DFT results

C2H4O2 (Pna21) by HSE06 hybrid DFT → theoretical bandgap energy 7.08 eV
La₆RhIr₃ (P2₁/m, No. 11) by r2SCAN meta-GGA → theoretical bandgap energy 0.00 eV
Cu₂Ge (Fm-3m, No. 225) by RPA@r²SCAN → formation enthalpy 0.17 eV per atom
Sr₂Pd₃SnAs₄ (P-4m2, No. 115) by r2SCAN meta-GGA → ε2^inter(3 eV) 11, ε2^inter(5 eV) 7.9
KZnGaCl₄ (P2₁/m, No. 11) by r²SCAN+rVV10 → theoretical smallest valence-to-conduction band separation at the same k-point 4.37 eV
SrSeO4 (I41/a), (001) surface, 6.1 Å film by r2SCAN meta-GGA → VBM depth below vacuum 7.48 eV
LaAg₂O₄ (C2/c, No. 15) by r2SCAN meta-GGA → C11 174 GPa, C12 105 GPa, C13 97.9 GPa, C22 276 GPa, C23 113 GPa, C33 165 GPa
MgIn8 (I4/mmm) by r2SCAN meta-GGA (remark: metallic, and in good metals electrons carry most of the heat) → Pugh's ratio B/G 7.52, longitudinal wave velocity 2.75 km/s, sound velocity vT (shear mode) 0.92 km/s, mean acoustic wave velocity 1.05 km/s, θD 106 K, minimum lattice thermal conductivity 0.30 W m-1 K-1
SrRhTeO₆ (P312, No. 149) by r2SCAN meta-GGA → electron band mass 8.10 m_0
GaAs/Al0.3125Ga0.6875As0.9375Sb0.0625 on GaAs(001) by HSE06+SOC → conduction band offset of Al₀.₃₁₂₅Ga₀.₆₈₇₅As₀.₉₃₇₅Sb₀.₀₆₂₅ with respect to GaAs 0.202 eV, valence band offset of GaAs with respect to Al₀.₃₁₂₅Ga₀.₆₈₇₅As₀.₉₃₇₅Sb₀.₀₆₂₅ 0.0505 eV, theoretical band gap of GaAs 1.30 eV, theoretical band gap of Al₀.₃₁₂₅Ga₀.₆₈₇₅As₀.₉₃₇₅Sb₀.₀₆₂₅ 1.56 eV
Sc₄SbTe₃ (Cmmm, No. 65) by r²SCAN+rVV10 → modulus of rigidity (G) 37.0 GPa, Young's modulus of elasticity 94.1 GPa, transverse contraction ratio 0.27, D_calc 5.63 g/cm^3, bulk modulus B 68.9 GPa, AU 1.8
Ba8PtAgAu2 (P2/m) by r2SCAN meta-GGA → bare plasma frequency ωpl 1.98 eV, r.m.s. Fermi speed 3.02 ×10⁵ m/s, resistivity–mean free path product (ρλ) 41.8 ×10⁻¹⁶ Ω m², lowest free-carrier plasma energy 1.76 eV, ħω_p (max) 2.16 eV, ρ0λ along the best axis 34.8 ×10⁻¹⁶ Ω m²
RbYS₂ (R-3m, No. 166) by r²SCAN+rVV10 → theoretical smallest valence-to-conduction band separation at the same k-point 3.32 eV
YCoBC (P4/nmm, No. 129) by r2SCAN meta-GGA → mean Bader atomic volume of yttrium 13.1 Å3, mean Bader atomic volume of cobalt 12.2 Å3, mean Bader atomic volume of boron 7.2 Å3, mean Bader atomic volume of carbon 16.1 Å3
Zn₆P₅ (R-3c, No. 167) by r2SCAN meta-GGA → nearest-neighbour spacing d(P–P) 2.16 angstrom, first-neighbor distance r(Zn–P) 2.38 angstrom
NiCo₃(PO₄)₄ (Pm, No. 6) by HSE06 hybrid DFT → theoretical smallest valence-to-conduction band separation at the same k-point 1.69 eV
BeZnGe₂As₄ (I-4, No. 82), point defect C_As by HSE06 hybrid DFT → (1-/0) acceptor level above the valence band 0.03 eV, (1-/0) acceptor level below the conduction band 1.28 eV
monolayer GaSe on Ta(100) by r²SCAN+rVV10 (remark: the sheet didn't stay whole) → unrelaxed work of adhesion 5.39 J/m2, monolayer–substrate separation 1.61 angstrom, contact work function 3.99 eV, change in E_vac after adding the 2D layer 1.15 eV
HfPt2 (Cmcm) by GGA-PBEsol → near-Fermi-level density of states (DOS, window half-width ≈ 0.2 eV) 0.643 states/eV per atom, G_Hill 48.52 GPa, Hill Young's modulus EH 135.2 GPa, direction-averaged Drude plasma frequency 4.494 eV, orientation-averaged ρλ product 11.65 10⁻¹⁶ Ω m², νH 0.393
OsAsTe (P2₁/c, No. 14), 189Os Mössbauer effect by r2SCAN meta-GGA → Os Mössbauer isomer shift with respect to the ¹⁸⁹Ir source 0.84 mm/s
cubic SrTiO₃ by PBE+D3 → formation enthalpy -3.23 eV per atom; vs lab value: formation enthalpy -1684 kJ/mol (cubic)
Sr₂Ca₂Sb₂S (I4/mmm, No. 139) by r2SCAN meta-GGA → theoretical bandgap energy 1.19 eV
Ba6Y2Ga4O15 (P2/c) by HSE06 hybrid DFT → net magnetization 0.00 μ_B/atom
Ir₄Si₅ (P2₁/m, No. 11), point defect Cd_Ir (next to 3 Ir and 7 Si), 1 out of 16 by PET-OMAD-S (machine-learned potential) → substitution energy 3.23 eV
RbSmP₄O₁₂ (C2/c, No. 15) by r2SCAN meta-GGA → C11 87.8 GPa, C12 1.1 GPa, C13 14.0 GPa, C22 61.9 GPa, C23 27.5 GPa, C33 94.0 GPa
Sr₂ScZrO₆ (P2₁/c, No. 14) by r2SCAN meta-GGA → first-neighbor distance r(Sc–O) 2.09 angstrom, first-neighbor distance r(Zr–O) 2.09 angstrom, first-neighbor distance r(Sr–O) 2.54 angstrom
LaYAgZn (F-43m, No. 216) by r2SCAN meta-GGA → reflectance at 450 nm 52 %, reflectance at 550 nm 44 %, reflectance at 633 nm 51 %, reflectance at 650 nm 53 %
ordered RbI₀.₇₅Cl₀.₂₅ (Cmmm, No. 65) by r²SCAN+rVV10 → energy above the convex hull 20 meV per atom, cohesive energy (E_coh) 2.96 eV per atom, D_calc 3.48 g/cm^3, SOC-corrected formation energy -1.823 eV per atom
ScHfSb (P4/nmm, No. 129) by GGA-PBEsol → intrinsic resistivity at 300 K 38.8 micro-ohm cm
TiGe2O6 (C2/c), Cl on O's site, site 8f at 0.13 0.52 0.44, in the growth that favours it most by r²SCAN with HSE06 band edges (remark: further charges may be stable) → defect formation energy at the valence band maximum (q = +1) -2.33 eV
zinc-blende BAs, Cl diffusing interstitially, singly negative by RPA+ on HSE06's orbitals (remark: this method missed its lab check) → E_mig for diffusion in three dimensions 1.72 eV
ordered LaTe₀.₇₅S₀.₂₅ (Cmmm, No. 65) by HSE06 hybrid DFT → theoretical band gap with SOC 0.00 eV